Simulation summary

[r2SCAN+rVV10] C3H5Cl3MnN2 (space group C2/c): C_V at 50 K = 57 J/(mol K), C_V at 100 K = 108 J/(mol K), C_V at 200 K = 146 J/(mol K), C_V at 298 K = 175 J/(mol K), C_V at 600 K = 244 J/(mol K), C_V at 1000 K = 287 J/(mol K)
[PBEsol+DMFT] ZnCuTi (space group P4mm, #99): Sommerfeld coefficient γ = 8.964 mJ/(mol K²)
[PBEsol+DMFT] corundum-type V2O3 (space group R-3c), -0.5% biaxial strain in the (11-20) plane: Sommerfeld coefficient γ = 77.65 mJ/(mol K²)
[r²SCAN] RhSmSi₃ (space group I4mm, #107): energy above hull (E_hull) = 0.0 meV atom⁻¹, D(E_F) = 0.31 per eV per atom, band-structure Sommerfeld coefficient γ_band = 3.65 mJ/(mol K²), crystal density = 6.51 g cm⁻³
[r²SCAN] Sn₂In₆CuCa₂ (space group P4/mmm, #123): energy above hull (E_hull) = 37 meV atom⁻¹, atomisation energy per atom = 2.94 eV/atom, D(E_F) = 0.47 per eV per atom, band-structure Sommerfeld coefficient γ_band = 12.1 mJ/(mol K²), crystal density = 6.54 g cm⁻³, DFT+SOC formation energy = -0.310 eV/atom
[r²SCAN] AgF (space group P21/m): energy above hull (E_hull) = 9 meV atom⁻¹, atomisation energy per atom = 3.02 eV/atom, D(E_F) = 0.03 per eV per atom, band-structure Sommerfeld coefficient γ_band = 0.16 mJ/(mol K²), crystal density = 7.35 g cm⁻³; vs observed: AgF (Fm-3m): cohesive energy 136 kcal/mol (six-coordinate structure), density 7.076 g/cm³ (293 K)
[r²SCAN] RuLa₂Ge₂ (space group C2/m, #12): energy above hull (E_hull) = 61 meV atom⁻¹, atomisation energy per atom = 5.17 eV/atom, D(E_F) = 0.61 per eV per atom, band-structure Sommerfeld coefficient γ_band = 7.20 mJ/(mol K²), crystal density = 7.31 g cm⁻³
[PBEsol+DMFT] CuNi₂Mg₃ (space group Cmmm, #65): Sommerfeld coefficient γ = 8.778 mJ/(mol K²)
[PBEsol+DMFT] Cd₂Ti₆P (space group P-62m, #189): Sommerfeld coefficient γ = 34.866 mJ/(mol K²)
[r²SCAN] Gd3BiO3 (space group C2/m): C_V at 50 K = 53.2 J/(mol K), C_V at 100 K = 95.2 J/(mol K), C_V at 200 K = 137.9 J/(mol K), C_V at 298 K = 154.7 J/(mol K), C_V at 600 K = 169.4 J/(mol K), C_V at 1000 K = 172.9 J/(mol K)
[r²SCAN] Ni₁₄VTa (space group P4/mmm, #123): energy above hull (E_hull) = 31 meV atom⁻¹, atomisation energy per atom = 4.97 eV/atom, D(E_F) = 0.84 per eV per atom, band-structure Sommerfeld coefficient γ_band = 31.8 mJ/(mol K²), crystal density = 9.93 g cm⁻³, DFT+SOC formation energy = -0.111 eV/atom
[r²SCAN] Al₄Sr₃Si₂ (space group C2/m, #12): energy above hull (E_hull) = 8 meV atom⁻¹, atomisation energy per atom = 3.64 eV/atom, D(E_F) = 0.32 per eV per atom, band-structure Sommerfeld coefficient γ_band = 6.75 mJ/(mol K²), crystal density = 3.02 g cm⁻³
[r²SCAN] Fe₃Zr (space group R-3m, #166): energy above hull (E_hull) = 21 meV atom⁻¹, atomisation energy per atom = 5.06 eV/atom, D(E_F) = 0.41 per eV per atom, band-structure Sommerfeld coefficient γ_band = 3.88 mJ/(mol K²), crystal density = 7.53 g cm⁻³
[r2SCAN+U] Cr₂Ni₃O₈ (space group C222₁, #20): vibrational entropy at 50 K = 8 J/(mol K), vibrational entropy at 100 K = 43 J/(mol K), vibrational entropy at 200 K = 139 J/(mol K), vibrational entropy at 298 K = 225 J/(mol K), vibrational entropy at 600 K = 417 J/(mol K), vibrational entropy at 1000 K = 573 J/(mol K)
[PBEsol+DMFT] NiBaO₃ (space group Pm-3m, #221): Sommerfeld coefficient γ = 5.395 mJ/(mol K²)
[r²SCAN] AlAuSc₂ (space group Amm2, #38): energy above hull (E_hull) = 41 meV atom⁻¹, atomisation energy per atom = 4.42 eV/atom, D(E_F) = 0.60 per eV per atom, band-structure Sommerfeld coefficient γ_band = 5.68 mJ/(mol K²), crystal density = 6.47 g cm⁻³, DFT+SOC formation energy = -0.680 eV/atom
[r²SCAN] Cu₃PO₄F₃ (space group R3, #146): vibrational entropy at 50 K = 33 J/(mol K), vibrational entropy at 100 K = 86 J/(mol K), vibrational entropy at 200 K = 179 J/(mol K), vibrational entropy at 298 K = 254 J/(mol K), vibrational entropy at 600 K = 415 J/(mol K), vibrational entropy at 1000 K = 547 J/(mol K)
[PBEsol+DMFT] ZrWCoSi2 (space group I-4m2), +3% biaxial strain in the (110) plane: Sommerfeld coefficient γ = 28.070 mJ/(mol K²)
[r2SCAN+rVV10] amorphous SiO₂-doped HfO₂ (8 mol% SiO₂) (remark: a learned potential made the glass): lattice vibrational entropy at room temperature = 2.39 k_B per atom, zero-point vibrational energy = 70.3 meV atom⁻¹
[r²SCAN] Mn₂MoSi (space group Fm-3m, #225): lowest optical-branch frequency at the BZ center (negative for an imaginary mode) = 217.9 cm^-1, average linear CTE at room temperature = 6.493 ppm/K, mean Gruneisen parameter ⟨γ⟩ (300 K) = 1.807, constant-pressure heat capacity at room temperature = 88.60 J/(mol K), absolute entropy at 298.15 K = 87.76 J/(mol K)
[r²SCAN] Y6Ru5Ga (space group Immm): energy above hull (E_hull) = 22 meV atom⁻¹, atomisation energy per atom = 5.31 eV/atom, D(E_F) = 0.34 per eV per atom, band-structure Sommerfeld coefficient γ_band = 9.5 mJ/(mol K²), crystal density = 7.66 g cm⁻³
[r2SCAN+rVV10] amorphous Ga₂O₃-In₂O₃-ZnO-Al₂O₃ (molar ratio 61.5:16.5:16.5:5.5) (remark: a learned potential made the glass): lattice vibrational entropy at room temperature = 2.37 k_B per atom, zero-point vibrational energy = 69.5 meV atom⁻¹
[r²SCAN] BaMg2AuIn (space group I4mm): energy above hull (E_hull) = 65 meV atom⁻¹, atomisation energy per atom = 2.75 eV/atom, D(E_F) = 0.72 per eV per atom, band-structure Sommerfeld coefficient γ_band = 8.50 mJ/(mol K²), crystal density = 5.99 g cm⁻³, DFT+SOC formation energy = -0.505 eV/atom
[r²SCAN] Al₂Zn₅Ag₄ (space group P2/m, #10): energy above hull (E_hull) = 94 meV atom⁻¹, atomisation energy per atom = 2.32 eV/atom, D(E_F) = 0.25 per eV per atom, band-structure Sommerfeld coefficient γ_band = 6.4 mJ/(mol K²), crystal density = 7.50 g cm⁻³